Computed values

Calculations on S4N2 (space group P42nm) with r2SCAN+rVV10 yield an electron mass (in the ab plane) of 1.4 m_e and an electron mass (along c) of 2.8 m_e.
Calculations on Ac2 H1 In1 S5 (space group No. 36) with r2SCAN yield an electron mass (along a) of 0.25 m_e, an electron mass (along c) of 0.32 m_e and an electron mass (along b) of 0.58 m_e.
With r2SCAN+rVV10, we obtain for Cs1 I6 In2 Pu1 (space group No. 1) an electron mass (along a) of 38 m_e.
With r2SCAN, we obtain for Sr2CaAl2P4 (space group C2/m) an electron mass (along b) of 0.15 m_e, an electron mass (at 8° from the normal to the ab plane) of 0.70 m_e and an electron mass (at 8° from a) of 1.3 m_e.
Calculations on C4H12AlF5N10 (space group No. 43) with r2SCAN+rVV10 yield an electron mass (along c) of 3.9 m_e, an electron mass (along a) of 16 m_e and an electron mass (along b) of 17 m_e.
Calculations on AgInS2 (space group R3m) with r2SCAN yield an electron mass (in the ab plane) of 0.13 m_e and an electron mass (along c) of 0.15 m_e.
Calculations on C8H2Cu2N12O (space group No. 15) with r2SCAN+rVV10 yield an electron mass (at 11° from [10−1]) of 3.0 m_e, an electron mass (at 32° from the normal to the ab plane) of 7.1 m_e and an electron mass (along b) of 9.1 m_e.
With r2SCAN+rVV10, we obtain for Br6 Hg1 Pd1 (space group No. 12) an electron mass (at 16° from a) of 0.85 m_e, an electron mass (along b) of 1.1 m_e and an electron mass (at 16° from the normal to the ab plane) of 1.8 m_e.
Calculations on C4H20N18O2 (space group P-1) with r2SCAN+rVV10 yield an electron mass (at 13° from a) of 2.2 m_e and an electron mass (at 13° from the normal to the ac plane) of 4.9 m_e.
With r2SCAN+rVV10, we obtain for K2 Np2 S6 V1 (space group No. 12) an electron mass (along b) of 7.3 m_e and an electron mass (along a) of 7.9 m_e.
With r2SCAN+U, we obtain for F4 Mn1 Sr1 (space group No. 88) an electron mass (in the ab plane) of 0.55 m_e and an electron mass (along c) of 0.56 m_e.
Calculations on Ba1 I1 Mn1 O2 (space group No. 63) with r2SCAN+U+rVV10 yield an electron mass (along c) of 1.0 m_e and an electron mass (along a) of 7.8 m_e.
Calculations on C12H8N4Nd2O14 (space group No. 15) with r2SCAN+rVV10 yield an electron mass (at 9° from c) of 8.6 m_e, an electron mass (at 9° from the normal to the bc plane) of 22 m_e and an electron mass (along b) of 22 m_e.
Calculations on Ag2 Cd1 Cl6 Pd1 (space group No. 1) with r2SCAN+rVV10 yield an electron mass (at 7° from [11−1]) of 0.88 m_e, an electron mass (at 19° from [1−10]) of 1.5 m_e and an electron mass (at 26° from [111]) of 15 m_e.
With r2SCAN+rVV10, we obtain for Ag1 Dy1 Ra1 S3 (space group No. 12) an electron mass (along b) of 0.33 m_e, an electron mass (at 2° from c) of 0.40 m_e and an electron mass (at 2° from the normal to the bc plane) of 1.1 m_e.
Calculations on RbMoCl6 (space group C2/c) with r2SCAN+U+rVV10 yield an electron mass (at 7° from a) of 2.5 m_e, an electron mass (along b) of 3.9 m_e and an electron mass (at 7° from the normal to the ab plane) of 8.1 m_e.